Calculated properties

Ni$_2$FePt (R3m); DFT (PBE); cell volume V (hexagonal axes, 12 atoms): 151.7 Å³
LiRbBr$_2$ (R$\bar{3}$m); HSE06 hybrid DFT; unit cell volume (hexagonal axes): 362.6 Å³; number of formula units Z: 3; volume per atom: 30.22 Å³
Ti$_2$Sr$_2$O$_5$ (Imma); r2SCAN meta-GGA; unit-cell volume (Z = 4): 485.6 Å³; volume per atom: 13.49 Å³
CsI$_2$ (C2/m); AM05; volume of the conventional unit cell (12 atoms): 711.9 Å³
Li$_2$SO (P6$_3$mc); DFT-LDA; unit cell volume (8 atoms): 91.06 Å³
Eu$_2$STe (P4/mmm); PET-OMat-S (machine-learned potential); cell volume V: 122.8 Å³; number of formula units Z: 1
Cu3Rh (P63/mmc); MS1; cell volume V (8 atoms): 95.84 Å³; volume per atom: 11.98 Å³
MoRhBaKO$_6$ (F$\bar{4}$3m); r2SCAN meta-GGA; conventional cell volume: 498.8 Å³; number of formula units Z: 4; volume per atom: 12.47 Å³
MgLiF$_3$ (C2/m); PBE0; unit cell volume: 217.8 Å³; number of formula units Z: 4
1T-tantalum disulfide; rVV10; unit cell volume: 59.79 Å³; number of formula units Z: 1
LiKTeBr$_4$Cl$_2$ (C2); MACE-MPA-0+D3(BJ) (machine-learned potential); cell volume V: 565.1 Å³; number of formula units Z: 2
C$_{32}$H$_{22}$CuN$_8$O$_4$S$_4$ (P1); PET-OMat-S+D3(BJ) (machine-learned potential); volume of the conventional unit cell (Z = 1): 786.2 Å³
Zn$_3$CdSTe$_3$ (Pm); PET-OMat-S (machine-learned potential); unit-cell volume: 457.3 Å³; number of formula units Z: 2
CrAlPtSe$_4$ (P3m1); r2SCAN+rVV10; cell volume (28 atoms): 601.4 Å³; volume per atom: 21.48 Å³
Au$_9$Pd$_3$La (C2/m); r2SCAN meta-GGA; conventional cell volume (26 atoms): 484.4 Å³
Ce$_2$OCl$_3$ (C2/m); r2SCAN+U; conventional cell volume (Z = 4): 607.0 Å³